- YSbO4 (P-1), temperature: 300, mass of: Y, mass: 209.0: Boltzmann equation in r²SCAN, with Y's mass set to 209 coherence fraction κC/(κP + κC) at room temperature from r2SCAN BTE calculations with one element's mass modified 6.96 %, relative weight of four-phonon processes in the scattering of heat-conducting phonons at room temperature after changing the mass of one atomic species (r2SCAN Boltzmann transport) 7.3 %, phonon MFP at 50% κL accumulation at room temperature from the r2SCAN BTE with the atomic mass of one element modified 49.7 nm, κph,a (300 K, r2SCAN BTE, modified mass for one atomic species) 5.39 W m-1 K-1, phonon thermal conductivity along the b axis at room temperature from r²SCAN Boltzmann transport calculations with the mass of one atomic species modified 5.30 W m-1 K-1, phonon thermal conductivity in the c direction at room temperature from the BTE with r2SCAN force constants and one element assigned a different mass 3.73 W m-1 K-1